Simulation summary

HSE06 predicts that a Na atom occupying a Ca lattice site (Na_Ca) (4-fold site) in calcium hafnium oxide (CaHfO₃) (space group No. 63) (1 in 8) has a calculated largest gap near E_F of 5.646 eV and a calculated electronic gap between occupied and empty levels of 0.000 eV.
r²SCAN predicts that In₂IrO₅ (space group No. 12) has a net magnetization of 0.00 μB per atom.